[vdW-DF-cx] Re2PS4I2 [P-1]: total magnetic moment = 0.00 μB per formula unit
[r²SCANh] Bi3AlO6 [P21]: total magnetic moment per formula unit = 0.00 μB
[r²SCAN+U] Ca8La8Co7Nb8VO48 [P1]: net moment = 6.00 μB per formula unit
[r²SCANh] BaMnO3 (barium manganite) [P63mc] (remark: in its own antiferromagnetic order): magnetic moment = 0.00 μB per formula unit
[r²SCAN] hexagonal lithium borohydride: net moment = 0.00 μB/formula unit
[PBE] RbCd(NO2)3 [R3]: magnetic moment = 0.00 μB/formula unit
[r²SCAN] PrFe4B4 [P42/n] (remark: 4f moments left out): total spin moment = 0.00 μB/formula unit
[r²SCAN] V5S4 [I4/m]: net moment per formula unit = 0.00 μB
[r²SCAN+rVV10] CsCu2Br3 [Cmcm]: net moment = 0.00 μB/formula unit
[PBE] Sr4Hf3O10 [I4/mmm]: total spin moment = 0.00 μB per formula unit
[r²SCAN+rVV10] LiBaBi [P63/mmc]: magnetic moment = 0.00 μB per formula unit
[r²SCAN+D4] W2Si3As3SeS3 [P-6]: magnetic moment = 0.00 μB per formula unit
[r²SCAN+rVV10] Sc2Ge2Te5 [Pm]: net magnetic moment = 0.00 μB/formula unit
[PBEsol] MgNi2O3 [C2/m]: total magnetic moment per formula unit = 0.00 μB
[r²SCAN+rVV10] DyICl2 [C2/m] (remark: 4f moments left out): magnetic moment = 0.00 μB per formula unit
[LDA] Sr2Mn4PbGe3 [Amm2] (remark: another spin order may be lower): magnetic moment = 7.83 μB per formula unit
[r²SCAN+rVV10] NbSiSb [P4/nmm]: magnetic moment per formula unit = 0.00 μB
[r²SCANh] La7Cu8RhO16 [C2/m]: total spin moment per formula unit = 0.00 μB
[optPBE-vdW] Hf4CoAg [P4/mmm]: total magnetic moment = 0.42 μB/formula unit
[r²SCAN] Ca4Zn2N [I41/amd]: total spin moment = 0.00 μB/formula unit
[r²SCAN+rVV10] ScZr2Cl7 [P312]: total magnetic moment = 0.00 μB per formula unit
[PBEsol] Fe2CuGa3 [P4/mmm] (remark: another spin order may be lower): net magnetic moment per formula unit = 0.81 μB
[rev-vdW-DF2+SOC] Zr2Ti3Cr [R-3m] (remark: another spin order may be lower): magnetic moment = 1.33 μB/formula unit
[r²SCAN+rVV10] La2CoGaO6 [Pmma]: total spin moment = 0.00 μB/formula unit
[r²SCAN+rVV10] Mo3N2 [Immm]: total spin moment = 0.00 μB/formula unit
[r²SCAN+rVV10] Rb3Pa2Se5Cl2 [I4/mmm]: total magnetic moment = 0.00 μB/formula unit
[r²SCAN+rVV10] La2SnOS4 [Pbam]: magnetic moment per formula unit = 0.00 μB
[r²SCAN] Ta15SnGeC14 [P-3m1]: total spin moment = 0.00 μB/formula unit
[PBE] SbB3O6 [C2]: total spin moment per formula unit = 0.00 μB
[r²SCAN] ScHf5Fe6 [Immm]: magnetic moment = 0.00 μB per formula unit
[r²SCAN+rVV10] Ge2(BO3)I [P321]: net magnetic moment per formula unit = 0.00 μB
[r²SCAN] CsNiRhCl6 [P-31m] (remark: another spin order may be lower): net moment per formula unit = 2.00 μB